{"compound": "Hf4Co5Zn", "space_group": "P4/mmm", "method": "r2SCAN + SOC", "magnetocrystalline anisotropy field μ₀H_A [T]": 19, "κ (magnetic hardness)": 6.53, "theoretical maximum energy product [kJ/m³]": 10, "total spin magnetisation (μ₀M_spin) [T]": 0.22}